Simulation summary

Within HSE06 + spin-orbit coupling, free holes in Ba₃SnTeS₄ (space group Cmcm) is found to have a Seebeck coefficient (1e+18 cm⁻³ doping, 300 K) of 585 uV/K, a Seebeck coefficient (1e+19 cm⁻³ doping, 300 K) of 391 uV/K, a Seebeck coefficient (1e+20 cm⁻³ doping, 300 K) of 221 uV/K and a Seebeck coefficient (1e+21 cm⁻³ doping, 300 K) of 89 uV/K.
Free holes in Ag₂CdGeS₄ (space group Pmn2₁) was studied in r²SCAN + spin-orbit coupling (remark: The undoped crystal's own electrons and holes change the coefficient by 10 μV/K or more up to 10¹⁸ per cm³ at 900 K, and the second set's often at heavier doping and lower temperature too. Those values hang on the gap, and on giving electrons and holes the same relaxation time. r2SCAN usually makes a gap too narrow. HSE06 gives these bands a gap of 1.75 eV), where its Seebeck coefficient (1e+18 cm⁻³ doping, 300 K) equals 536 uV/K, its Seebeck coefficient (1e+19 cm⁻³ doping, 300 K) equals 342 uV/K, its Seebeck coefficient (1e+20 cm⁻³ doping, 300 K) equals 174 uV/K and its Seebeck coefficient (1e+21 cm⁻³ doping, 300 K) equals 65 uV/K.
Free holes in downeyite (selenium(IV) oxide) was studied in HSE06 + spin-orbit coupling, where its Seebeck coefficient (1e+18 cm⁻³ doping, 300 K) equals 618 uV/K, its Seebeck coefficient (1e+19 cm⁻³ doping, 300 K) equals 420 uV/K, its Seebeck coefficient (1e+20 cm⁻³ doping, 300 K) equals 229 uV/K and its Seebeck coefficient (1e+21 cm⁻³ doping, 300 K) equals 81 uV/K.
CB electrons in Péligot's salt (KCrO₃Cl) was studied in r²SCAN + spin-orbit coupling (remark: The electrons are so heavy that they may hop rather than move in bands, which the calculation assumes), where its Seebeck coefficient (1e+18 cm⁻³ doping, 300 K) equals -743 uV/K, its Seebeck coefficient (1e+19 cm⁻³ doping, 300 K) equals -545 uV/K, its Seebeck coefficient (1e+20 cm⁻³ doping, 300 K) equals -348 uV/K and its Seebeck coefficient (1e+21 cm⁻³ doping, 300 K) equals -160 uV/K.
Within HSE06 + spin-orbit coupling, CB electrons in zincblende boron phosphide (space group F4̄3m) is found to have a Seebeck coefficient (1e+18 cm⁻³ doping, 300 K) of -527 uV/K, a Seebeck coefficient (1e+19 cm⁻³ doping, 300 K) of -330 uV/K, a Seebeck coefficient (1e+20 cm⁻³ doping, 300 K) of -150 uV/K and a Seebeck coefficient (1e+21 cm⁻³ doping, 300 K) of -38 uV/K.
Free holes in palladium silicide (space group P6̄2m) was studied in HSE06 + spin-orbit coupling, where its Seebeck coefficient (1e+18 cm⁻³ doping, 300 K) equals 5 uV/K, its Seebeck coefficient (1e+19 cm⁻³ doping, 300 K) equals 5 uV/K, its Seebeck coefficient (1e+20 cm⁻³ doping, 300 K) equals 5 uV/K and its Seebeck coefficient (1e+21 cm⁻³ doping, 300 K) equals 5 uV/K.
Electrons in Ca3Ge2P4 (space group P21/c) was studied in HSE06 + spin-orbit coupling, where its Seebeck coefficient (1e+18 cm⁻³ doping, 300 K) equals -519 uV/K, its Seebeck coefficient (1e+19 cm⁻³ doping, 300 K) equals -322 uV/K, its Seebeck coefficient (1e+20 cm⁻³ doping, 300 K) equals -145 uV/K and its Seebeck coefficient (1e+21 cm⁻³ doping, 300 K) equals -37 uV/K.
Electrons in 2H-MoTe2 (space group P63/mmc) was studied in HSE06 + spin-orbit coupling, where its Seebeck coefficient (1e+18 cm⁻³ doping, 300 K) equals -569 uV/K, its Seebeck coefficient (1e+19 cm⁻³ doping, 300 K) equals -372 uV/K, its Seebeck coefficient (1e+20 cm⁻³ doping, 300 K) equals -189 uV/K and its Seebeck coefficient (1e+21 cm⁻³ doping, 300 K) equals -69 uV/K.